a-Al0.41Si0.26Ca0.24B0.09O1.51 | r²SCAN+rVV10 (remark: a learned potential made the glass) | material density 2.728 g/cc | elastic modulus 78.633 GPa | mean coordination of the cations 4.552 | average bond length 1.931 Å | formation energy -3.147 eV atom⁻¹
ScHf4Ti2N8 (C2/m) | DFT-r2SCAN | D_calc 9.29 g/cc | energy above the convex hull of competing phases 26 meV per atom | cohesion energy 7.10 eV atom⁻¹ | DOS at EF 0.23 per eV per atom
InRhVO6 (P-1) | DFT-r2SCAN | D_calc 5.61 g/cc | energy above the convex hull of competing phases 210 meV per atom | cohesion energy 4.91 eV atom⁻¹
Ti5Re2B6 (Cmmm) | DFT-r2SCAN | D_calc 8.19 g/cc | energy above the convex hull of competing phases 23 meV per atom | cohesion energy 6.75 eV atom⁻¹ | DOS at EF 0.30 per eV per atom
La3ZrN4 (P2/c) | DFT-r2SCAN | D_calc 7.07 g/cc | energy above the convex hull of competing phases 34 meV per atom | cohesion energy 6.19 eV atom⁻¹ | DOS at EF 0.20 per eV per atom
Co5SiB2 (I4/mcm) | DFT-r2SCAN | D_calc 7.74 g/cc | energy above the convex hull of competing phases 17 meV per atom | cohesion energy 5.34 eV atom⁻¹ | DOS at EF 0.35 per eV per atom
HfTeSe4 (P2/m) | r²SCAN+rVV10 | D_calc 6.43 g/cc | energy above the convex hull of competing phases 31 meV per atom | cohesion energy 4.09 eV atom⁻¹
CaCrBr5Cl (P1) | r²SCAN+rVV10 | D_calc 3.956 g/cc | nearest-neighbor distance averaged over all atoms 2.477 Å | lattice constant a 5.920 Å | cell length b 6.538 Å | lattice parameter c 6.815 Å | mean Cr-site bond distance (CN = 6) 2.472 Å
PbCu2Se2S (Cmc21) | DFT-r2SCAN | D_calc 6.20 g/cc | energy above the convex hull of competing phases 113 meV per atom | cohesion energy 3.38 eV atom⁻¹ | DOS at EF 0.92 per eV per atom
Cs4BeBi2 (R-3m) | DFT-r2SCAN | D_calc 4.278 g/cc | nearest-neighbor distance averaged over all atoms 3.230 Å | lattice constant a 6.554 Å | lattice parameter c 30.01 Å | avg. 1NN shell distance (Bi site) 2.344 Å
Sc2In2S (R-3m) | DFT-r2SCAN | D_calc 5.17 g/cc | energy above the convex hull of competing phases 103 meV per atom | cohesion energy 4.19 eV atom⁻¹ | DOS at EF 0.56 per eV per atom
ZrWO4 (C2/m) | DFT-r2SCAN | D_calc 8.08 g/cc | energy above the convex hull of competing phases 139 meV per atom | cohesion energy 6.95 eV atom⁻¹